Calculated properties

Compound	Space group	Functional	Result
Y3Nb2Si3	P63/mcm	GGA-PBE	volume of the unit cell (16 atoms) 325.4 Å³
trigonal HfMoSi$_{2}$C$_{4}$	P3m1	DFT-LDA	volume of the unit cell (8 atoms) 96.81 Å³
orthorhombic TiRuGe	Ima2	r²SCAN	volume of the unit cell 533.5 Å³; number of atoms in the cell 36; volume per atom 14.82 Å³
tetragonal YLuBiO$_{2}$	I4mm	GGA-PBEsol	volume of the unit cell 191.1 Å³; number of formula units Z 2; volume per atom 19.11 Å³
triclinic Mg$_{2}$Hg$_{4}$Se$_{3}$S$_{3}$	P1	HSE	volume of the unit cell 318.0 Å³; number of formula units Z 1
tetragonal Rh$_{2}$AgSi	P4/mmm	r²SCAN	volume of the unit cell (4 atoms) 56.24 Å³; volume per atom 14.06 Å³
tetragonal Rb$_{2}$ZnSnTe$_{4}$	I$\bar{4}$2m	PET-OMAD-S (machine-learned potential)	volume of the unit cell 542.2 Å³; number of atoms in the cell 16; volume per atom 33.89 Å³
Li3MgHf8Zr4N16	I4/mmm	GGA-PBEsol	volume of the unit cell (Z = 2) 708.5 Å³; volume per atom 11.07 Å³